DFT results

KNaNpCl6 in #163 by r²SCAN+rVV10 -> distance to the convex hull 8 meV atom⁻¹, energy of cohesion 3.89 eV per atom, density 3.10 g/cm³, formation enthalpy with spin-orbit coupling -2.239 eV per atom
HfSi2O6 in C2/c by r2SCAN -> distance to the convex hull 50 meV atom⁻¹, energy of cohesion 6.90 eV per atom, density 4.82 g/cm³, formation enthalpy with spin-orbit coupling -3.256 eV per atom
CsRuV2O8 in #12 by r2SCAN -> distance to the convex hull 9 meV atom⁻¹, energy of cohesion 5.35 eV per atom, density 3.67 g/cm³
Na3Sr3BiSb2 in #189 by r²SCAN+rVV10 -> distance to the convex hull 0.0 meV atom⁻¹, energy of cohesion 2.92 eV per atom, density 4.54 g/cm³, formation enthalpy with spin-orbit coupling -0.987 eV per atom
Ba2NpTiO6 in #225 by r2SCAN -> distance to the convex hull 13 meV atom⁻¹, energy of cohesion 6.42 eV per atom, density 7.34 g/cm³, formation enthalpy with spin-orbit coupling -3.411 eV per atom
C10H8Au2Br6N2 in #15 by r²SCAN+rVV10 -> distance to the convex hull 220 meV atom⁻¹, energy of cohesion 4.43 eV per atom, density 3.92 g/cm³, formation enthalpy with spin-orbit coupling -0.081 eV per atom
RbTl2UI8 in P-1 by r²SCAN+U -> distance to the convex hull 83 meV atom⁻¹, density 5.05 g/cm³
CsNaLiP in #160 by r²SCAN+rVV10 -> distance to the convex hull 62 meV atom⁻¹, energy of cohesion 2.26 eV per atom, density 2.68 g/cm³
K2AcSbTe4 in #10 by r²SCAN+rVV10 -> distance to the convex hull 29 meV atom⁻¹, energy of cohesion 3.47 eV per atom, density 5.10 g/cm³, formation enthalpy with spin-orbit coupling -1.148 eV per atom
CaAcPTe in R3m by r²SCAN+rVV10 -> distance to the convex hull 49 meV atom⁻¹, energy of cohesion 4.81 eV per atom, density 5.59 g/cm³, formation enthalpy with spin-orbit coupling -1.783 eV per atom
Ag2MnGeS4 in #82 by r2SCAN -> distance to the convex hull 0.0 meV atom⁻¹, energy of cohesion 3.60 eV per atom, density 4.43 g/cm³
CoO2 in #12 by r²SCAN+U+rVV10 -> distance to the convex hull 200 meV atom⁻¹, density 5.10 g/cm³
NaMoSi2O6 in C2/c by r²SCAN+U -> distance to the convex hull 65 meV atom⁻¹, density 4.05 g/cm³
franklinite (ZnFe2O4) by r²SCAN+U -> distance to the convex hull 0.0 meV atom⁻¹, density 5.31 g/cm³ [expt.: density 5.21 g/cm³ (franklinite)]
C22H38N2O6S2 in #2 by r²SCAN+rVV10 -> distance to the convex hull 108 meV atom⁻¹, energy of cohesion 4.47 eV per atom, density 1.37 g/cm³
MnV2O6 in P-31m by r²SCAN+U -> distance to the convex hull 75 meV atom⁻¹, density 4.56 g/cm³
CsCuZrSeS2 in Cmcm by r²SCAN+rVV10 -> distance to the convex hull 15 meV atom⁻¹, energy of cohesion 4.74 eV per atom, density 4.79 g/cm³
La3NpO4Cl4 in #99 by r2SCAN -> distance to the convex hull 18 meV atom⁻¹, energy of cohesion 6.13 eV per atom, density 6.15 g/cm³, formation enthalpy with spin-orbit coupling -3.387 eV per atom
LaTiSbO6 in Pna21 by r2SCAN -> distance to the convex hull 0.0 meV atom⁻¹, energy of cohesion 5.98 eV per atom, density 5.92 g/cm³, formation enthalpy with spin-orbit coupling -2.846 eV per atom
C12H2Cl2N8O14 in #14 by r²SCAN+rVV10 -> distance to the convex hull 745 meV atom⁻¹, energy of cohesion 4.79 eV per atom, density 2.03 g/cm³
RbTlTeCl6 in #163 by r²SCAN+rVV10 -> distance to the convex hull 73 meV atom⁻¹, energy of cohesion 2.73 eV per atom, density 3.52 g/cm³, formation enthalpy with spin-orbit coupling -1.195 eV per atom
Ca3Ga2N4 in C2/c by r2SCAN -> distance to the convex hull 0.0 meV atom⁻¹, energy of cohesion 4.39 eV per atom, density 4.27 g/cm³ [expt.: density 4.211 g/cm³ (α, monoclinic, X-ray density)]
Ba2Cu2FeF12 in #2 by r²SCAN+U -> distance to the convex hull 0.0 meV atom⁻¹, density 5.04 g/cm³
CsKS3 in Cmc21 by r²SCAN+rVV10 -> distance to the convex hull 0.0 meV atom⁻¹, energy of cohesion 3.18 eV per atom, density 2.99 g/cm³